{"compound": "PdIn5", "space_group": "P4/mmm, #123", "system": "uniaxial strain ∥ [110]: +1.5%, transverse dimensions constant", "method": "r2SCAN+rVV10", "density of electronic states g(E) within roughly 0.2 eV on either side of the Fermi level [states/eV per atom]": 0.358, "total energy per atom referenced to zero strain [meV/atom]": 1.474, "axial stress under uniaxial loading (tensile positive) [GPa]": 1.210}
{"compound": "Sr2Sn", "space_group": "Fm-3m, #225", "method": "DFT-r2SCAN", "electron effective mass [m_e]": 0.53}
{"compound": "MgNi2TeO6", "space_group": "P21/c, #14", "method": "DFT-HSE06", "high-frequency dielectric constant": 3.92, "refr. index": 1.98, "optical anisotropy Δn": 0.085, "reflectance in the transparent region below the gap": 0.108, "αe [Å³ per formula unit]": 12.3}
{"compound": "Cu4Hg2Ge2Te7S", "space_group": "P1, #1", "method": "WC", "remark": "doubtful: it includes the strain energy of another functional's geometry", "heat of formation [eV/atom]": -0.02}
{"compound": "Sn3S2Se4", "system": "free-standing 2D crystal", "method": "DFT-PBEsol", "E_vac − E_CBM [eV]": 5.22}
{"compound": "Mo12Ir2PtAl", "space_group": "Pmm2, #25", "system": "neutral Ir on the Mo site (next to 3 Ir, 10 Mo and 1 Pt), 32 atoms per supercell, pure elements as reference", "method": "r2SCAN+D3(BJ)-ATM+SOC", "remark": "doubtful: it includes the strain energy of another functional's geometry", "defect formation enthalpy ΔHf [eV]": -0.11}
{"compound": "ScPtPdIn", "space_group": "F-43m, #216", "system": "(111)-plane biaxial strain: -2.4%", "method": "mBEEF", "computed electronic band gap [eV]": 0.00}
{"compound": "Ti3W", "space_group": "Fm-3m, #225", "method": "DFT-r2SCAN", "unscreened Drude plasma frequency ħω_p [eV]": 6.12, "lowest plasmon energy [eV]": 10.06, "solar absorptance at zero transmittance [%]": 41, "daylight transmittance of a 10 nm film [%]": 29, "mean interband ε″ (800–2500 nm)": 24}
{"compound": "Rb3NaBe2H8", "space_group": "P-3m1", "method": "DFT-r2SCAN", "modulus of the beryllium nuclear quadrupole coupling e²Qq/h [MHz]": 0.252, "highest zero-field quadrupole resonance frequency of the Be nuclei [MHz]": 0.126}
{"compound": "Cs2RbHfOF5", "space_group": "I4mm, #107", "method": "DFT-r2SCAN", "hull distance [meV/atom]": 16, "cohesive energy (E_coh) [eV/atom]": 4.94, "D_calc [g/cm^3]": 5.02, "heat of formation with spin-orbit effects included [eV/atom]": -3.371}
{"compound": "LaRh2Pt", "space_group": "R-3m, #166", "method": "DFT-r2SCAN", "heat of formation [eV/atom]": -0.75}
{"compound": "Ni(BF4)2", "space_group": "C2/c", "method": "r2SCAN+U+rVV10", "hull distance [meV/atom]": 18, "D_calc [g/cm^3]": 3.03}
{"compound": "Pd4Ga3", "space_group": "R-3", "method": "DFT-r2SCAN", "volume per atom [Å³ per atom]": 14.9}
{"compound": "AgGaSn", "space_group": "P4/nmm, #129", "method": "DFT-r2SCAN", "σ_abs/V for a small spherical nanoparticle in water at λ = 400–700 nm [μm²/μm³]": 7.4, "σ_abs/V for a small spherical nanoparticle in water at λ = 700–1350 nm [μm²/μm³]": 1.6}
{"compound": "ZnInPS", "space_group": "R3m, #160", "system": "P on the S site", "method": "DD-RSH-CAM", "(0/−) acceptor level above the valence band [eV]": 0.05, "(0/−) acceptor level below the conduction band [eV]": 1.90}
{"compound": "trigonal BaSi2", "space_group": "P-3m1", "system": "-2.25% biaxial strain in the (11-20) plane, other dimensions held", "method": "DFT-PBEsol", "density of electronic states g(E) within roughly 0.2 eV on either side of the Fermi level [states/eV per atom]": 0.385, "average Fermi velocity [10⁵ m/s]": 5.823, "direction-averaged Drude plasma frequency [eV]": 4.300, "total energy per atom referenced to zero strain [meV/atom]": 10.93, "direction-averaged in-plane stress σip (positive for tension) [GPa]": -3.358}
{"compound": "HgCrF5", "space_group": "C2/c, #15", "method": "r2SCAN+U", "density of states effective mass for electrons [m_e]": 0.72, "Nc at room temperature [per cm³]": 1.5e+19, "splitting between the lowest CB and the next like-spin CB [eV]": 1.24, "effective mass of holes [m_e]": 38, "valence-band density-of-states effective mass [m_e]": 26, "valence-band effective DOS at room temperature [per cm³]": 3.3e+21}
{"compound": "ScY2N3", "space_group": "Immm, #71", "method": "mTASK", "computed direct band gap [eV]": 1.517}
{"compound": "C6H10CdCl4N2", "space_group": "P21/c, #14", "system": "positive charge carriers (holes)", "method": "r2SCAN with spin–orbit coupling", "maximum PF/τ at room temperature [×10¹⁰ W/(m K² s)]": 7.0, "maximum PF/τ at 600 K [×10¹⁰ W/(m K² s)]": 14, "maximum PF/τ at 900 K [×10¹⁰ W/(m K² s)]": 17}
{"compound": "BaRhBiSb", "space_group": "Cmcm, #63", "method": "r2SCAN+rVV10", "Vzz(Ba) [×10²¹ V/m²]": 3.12, "electric field gradient asymmetry η at the barium nucleus": 0.24, "modulus of the barium nuclear quadrupole coupling e²Qq/h [MHz]": 17.8, "highest zero-field quadrupole resonance frequency of the Ba nuclei [MHz]": 8.98, "Vzz(Rh) [×10²¹ V/m²]": -2.38, "electric field gradient asymmetry η at the rhodium nucleus": 0.69}
{"compound": "indium titanate", "space_group": "Pnma, #62", "system": "Al replacing Ti", "method": "r2SCAN with HSE06 band edges", "remark": "further charges may be stable", "zero-phonon transition energy for electron capture by the q = 0 defect [eV]": 2.48, "reorganization energy for electron capture by the q = 0 defect [eV]": 1.09, "average phonon energy for electron capture in charge state 0 [meV]": 54, "lower-bound estimate of the Huang–Rhys parameter S for electron trapping in charge state 0": 20.3, "classical electron capture barrier ΔEb (initial charge 0) [eV]": 0.44, "emission maximum assuming radiative electron capture by a center of charge 0 [eV]": 1.39}
{"compound": "Pd2Pt5Bi", "space_group": "Pbam", "method": "DFT-r2SCAN", "D(EF) with spin-orbit interaction [per eV per atom]": 0.86}
{"compound": "double perovskite Sr2NiTeO6 (001)", "space_group": "C2/m, #12", "system": "top layer a half-occupied layer of Ni, then O, from the bulk band edges", "method": "r2SCAN+U", "valence band maximum below the vacuum level [eV]": 5.24}
{"compound": "Sc6C3S", "space_group": "P21/m, #11", "method": "DFT-r2SCAN", "scandium 3d density of states at the Fermi energy per eV per scandium atom": 0.46, "carbon 2p density of states at the Fermi energy per eV per carbon atom": 0.044, "sulfur 3p density of states at the Fermi energy per eV per sulfur atom": 0.022}